Simulation summary

Compound	Space group	Case	Theory	Substitution energy [eV]
Ir1 Ru1 Y4	C2/c	substitutional Ta on the Y site (12-fold site), sublattice concentration 1/16	DFT-r2SCAN	1.18
Ta2WV3C6	P-1	Cr substituting for V (site 2 of 2), 1 in 6	SevenNet-0 (machine-learned potential)	1.31
Ge1 Se2	I$\bar{4}$2d	substitutional Si on the Ge site, sublattice concentration 1/16	DFT-PBEsol	-0.58
Ag1 Au2 Sr5	Fmmm	substitutional In on the Au site, sublattice concentration 1/8	DFT-HSE06	0.91